Calculated properties

r²SCAN gives Ti₂WSiO₈ [#6] a unit cell volume (Z = 1) of 119.7 Å³. PBEsol predicts that MnCu₂Cl₄ [#82] has a unit cell volume of 298.3 Å³ and a number of formula units Z of 2. revPBE predicts that α-zirconium [#194] has a unit cell volume (2 atoms) of 47.59 Å³ and a volume per atom of 23.79 Å³. r2SCAN+rVV10 gives Zn₃CdSe₄ [#121] a unit cell volume of 380.6 Å³, a number of formula units Z of 2 and a volume per atom of 23.79 Å³. SevenNet-l3i5 (machine-learned potential) gives Zn₂NdSi₂ [#139] a unit cell volume of 184.6 Å³, a number of formula units Z of 2 and a volume per atom of 18.46 Å³. HISS predicts that HfBi₂SrO₆ [#146] has a unit cell volume (hexagonal axes, 30 atoms) of 482.4 Å³. PBEsol predicts that WSrRa₂O₆ [#87] has a unit cell volume (Z = 2) of 320.8 Å³. r²SCAN predicts that Zr₂N₂Po [#15] has a unit cell volume of 388.0 Å³ and a number of atoms in the cell of 20. PBEsol gives Pb2MgZnS4 [Pm] a unit cell volume of 210.9 Å³, a number of atoms in the cell of 8 and a volume per atom of 26.37 Å³. PBE+D3(BJ) predicts that molybdenum mononitride [#139] has a unit cell volume of 91.45 Å³ and a number of atoms in the cell of 8. r²SCAN predicts that GaRh₂Mg₄Si [#187] has a unit cell volume of 137.1 Å³, a number of formula units Z of 1 and a volume per atom of 17.14 Å³. PBEsol predicts that Pb₂SrTe₃ [#71] has a unit cell volume of 414.0 Å³ and a number of atoms in the cell of 12.